First-principles data

| Compound | Space group | Functional | Result |
|---|---|---|---|
| Mg-Ga-Sn compound Mg$_{4}$Ga$_{5}$Sn | P4/mmm | r²SCAN | lightness in the CIE L*a*b* color space 94; CIE 1976 a* coordinate -2; yellowness (b*) 0.00; chroma C* 2 |
| Nb5Ge3 | I4/mcm | r²SCAN | root-mean-square Fermi velocity 0.46 ×10⁶ m/s; logarithmic average phonon frequency ω$_{log}$ 20 meV; ħω̄_2 22 meV; electron-phonon coupling constant λ times mean square phonon energy 200 meV²; phonon energy at which the cumulative electron-phonon coupling λ(ω) reaches half its total 19 meV; maximum phonon energy 40 meV |